Calculated properties

## silica (SiO₂) (Pna2₁, orthorhombic), (010) face, film thickness 7.0 Å
PBE results
surface EA: 4.37 eV
observed: SiO2 (amorphous): surface electron affinity 0.9 eV (298 K)

## copper gallium sulfide (CuGaS₂) (R3̄m, rhombohedral)
PBEsol results
lowest optical-branch frequency at the BZ center (negative for an imaginary mode): 80.32 cm⁻¹

## CdCs₂H₄ (I4/mmm, tetragonal)
r2SCAN+rVV10 results
cell volume per atom: 19.7 Å^3/atom

## RuCa₂Si₂ (C2/m, monoclinic)
r2SCAN results
cell volume per atom: 20.8 Å^3/atom

## Nd₂BaS₄ (I4̄2d, tetragonal)
r2SCAN results
ρ: 5.30 g/cm³
energy relative to competing phases: 52 meV/atom
observed: Nd2BaS4 (CaFe2O4 type, Pnma): density 4.83 g/cm³ (X-ray density)

## AgYS₂ (R3̄m, rhombohedral)
r2SCAN results
ΔE_f: -1.53 eV per atom

## ordered W₀.₅Mo₀.₅Se₁.₇₅Te₀.₂₅ (Pm, monoclinic), sheet, 2-layer slab
MACE-MPA-0+D3(BJ) (machine-learned potential) results
energy of cleavage: 0.51 J m-2

## MgPt2Ga (P4/mmm)
r2SCAN results
ΔE_f: -0.81 eV per atom

## Pb₂Ni₃Se₂ shandite
PBEsol results
bulk elastic modulus: 71 GPa

## TaNbS4 (P-6m2), neutral Nb-on-Ta antisite, 24-atom cell
rVV10 results
remark: doubtful: the cells may differ in a second way, such as a distortion that only some of them made, so their differences needn't come from the stated change
mean outward NN displacement Δr around the defect: 0.004 angstrom
maximum displacement of a host atom from its unrelaxed position: 0.062 angstrom

## PtSSe (P3m1, trigonal)
PBEsol results
remark: doubtful
density of states N(E) averaged over approximately E_F ± 0.4 eV: 0.197 states/eV per atom

## TiP-type hafnium phosphide
r2SCAN results
ΔE_f: -1.44 eV per atom

## Mn₂Cs₃GeCl₉ (P3̄m1, trigonal)
r2SCAN+rVV10 results
cell volume per atom: 27.0 Å^3/atom

## In6Al (C2/m)
r2SCAN results
remark: doubtful: it relaxed to a cell whose proportions differ from the given one's by over 8%
ΔE_f: 0.07 eV per atom

## SrCaPb2S4 (P4mm)
r2SCAN results
ΔE_f: -1.55 eV per atom

## CaTaO4H (Cmc21)
a learned potential, harmonic, on a structure that the potential relaxed and DFT didn't results
MLIP-predicted lowest ω_opt(Γ) (< 0 if imaginary): 77 cm⁻¹
maximum phonon frequency at Γ from a machine-learned interatomic potential (no NAC): 3803 cm⁻¹
lowest cell-doubling zone-boundary phonon frequency (MLIP, imaginary modes shown as negative): -118 cm⁻¹
most negative phonon frequency (MLIP, 0 if no imaginary modes): -119 cm⁻¹
MLIP maximum phonon frequency: 3812 cm⁻¹